When Fe3Ni2Cu (C2) is calculated with r²SCAN (remark: another spin order may be lower), the total magnetic moment is 9.98 μB per formula unit. When K3SrB5O10 (P-1) is calculated with r2SCAN+rVV10, the total spin moment is 0.00 μB per formula unit. We ran r²SCAN on FeZn15 (P-6m2) and found that its total spin moment per formula unit is 0.00 μB. We ran r²SCAN on V2IrPd3 (Pmm2) and found that its magnetic moment is 0.00 μB per formula unit.